Within r2SCAN+rVV10, TlInPaCl6 (thallium indium protactinium chloride) in P-31c is found to have an electron mass (in the ab plane) of 37 m_e and an electron mass (along c) of 25 m_e.

NaScZrO4 (sodium scandium zirconium oxide) in Pmc21 was studied in DFT (r2SCAN), where its electron mass (along a) equals 0.73 m_e, its electron mass (along c) equals 12 m_e and its electron mass (along b) equals 46 m_e.